[r²SCAN] (112) ordered BeSe0.5S0.5 surface [#115]: surface ionization energy = 6.44 eV
[r2SCAN+rVV10] anorpiment (As2S3) [#2], (001) surface plane, S-terminated, with As, S, As, S and S beneath, from the bulk band edges: surface ionization energy = 5.70 eV
[r²SCAN] (010) BaHfSe3 surface [#63], 10.7 Å film: surface ionization energy = 4.60 eV
[HSE06] (10-1) H3KLi2O3 surface [#11], H-terminated, with KH beneath, from the bulk band edges: surface ionization energy = 5.42 eV
[PBEsol] (100) Bi2SSe2 surface [#62], 11.5 Å film: surface ionization energy = 5.34 eV
[r²SCAN] (001) Al2N2O3SiSr surface [#19]: surface ionization energy = 4.64 eV
[HSE06] Ca2BiFeO6 [C2/m], (110) surface, ending in half a plane of Bi over O, from the bulk band edges: surface ionization energy = 4.94 eV
[HSE06] (010) Ba2CaO6W surface [#12], 11.8 Å film: surface ionization energy = 6.04 eV
[r²SCAN] (110) Ir3Si7 surface [#229], IrSi-terminated, with Si beneath, from the bulk band edges: surface ionization energy = 4.91 eV
[r²SCAN] (010) BiO6VZn2 surface [#2], O-terminated, with ZnO beneath, from the bulk band edges: surface ionization energy = 7.34 eV
[HSE06] (10-1) Ca5O6V surface [#12], Ca5O6V-terminated, with Ca5O6V beneath, from the bulk band edges: surface ionization energy = 2.64 eV
[r2SCAN+rVV10] CdSnSbP [Cc], (110) surface, ending in half a plane of Sb over Cd, Sb and Sn, from the bulk band edges: surface ionization energy = 4.33 eV